{"formula": "CuNiSi2Ti", "sg": "I-4m2", "xc": "MACE-MPA-0 (machine-learned potential)", "unit cell volume [Å³]": 132.9, "number of formula units Z": 2}
{"formula": "Mg3Y", "sg": "Pm-3m", "xc": "SCAN", "unit cell volume [Å³]": 101.2, "number of atoms in the cell": 4}
{"formula": "NbMoW10", "sg": "P-1", "xc": "HISS", "cell volume (Z = 1) [Å³]": 190.0}
{"formula": "BaHfS4", "sg": "C2/c", "xc": "SevenNet-l3i5 (machine-learned potential)", "volume of the unit cell (Z = 4) [Å³]": 741.4}
{"formula": "CsRb2AsF6", "sg": "R3", "xc": "r2SCAN", "conventional cell volume (hexagonal axes) [Å³]": 618.6, "number of formula units Z": 3, "volume per atom [Å³]": 20.62}
{"formula": "CuInSn2", "sg": "P4/mmm", "xc": "r2SCAN", "unit cell volume [Å³]": 91.05, "number of formula units Z": 1, "volume per atom [Å³]": 22.76}
{"formula": "Ge3Si", "sg": "Cmcm", "xc": "r2SCAN", "unit cell volume [Å³]": 352.6, "number of formula units Z": 4}
{"formula": "PdSbTi6", "sg": "Fm-3m", "xc": "r2SCAN", "conventional cell volume (Z = 4) [Å³]": 541.4}